DFT results

Compound; Space group; Functional; Result
BiHfTaO6; Pc; r2SCAN; "cell volume V 234.4 Å³; number of atoms in the cell 18"
GaN; P-6m2; r2SCAN+rVV10; "volume of the unit cell 52.56 Å³; number of formula units Z 2; volume per atom 13.14 Å³"
WRe; P4/nmm; r2SCAN; "volume of the conventional unit cell 61.52 Å³; number of formula units Z 2"
AlB2-type YB2; -; rev-vdW-DF2; volume of the unit cell (3 atoms) 36.17 Å³
ZrNb2O5; P-1; r2SCAN+rVV10; "unit cell volume 404.2 Å³; number of formula units Z 4"
Ce2O2Te; I4/mmm; r2SCAN; unit-cell volume (10 atoms) 215.8 Å³
CsAu3S2; P-3m1; r2SCAN; volume of the conventional unit cell (6 atoms) 180.4 Å³
rock-salt LaSb; Fm-3m; AM05; "unit cell volume 269.5 Å³; number of atoms in the cell 8; volume per atom 33.69 Å³"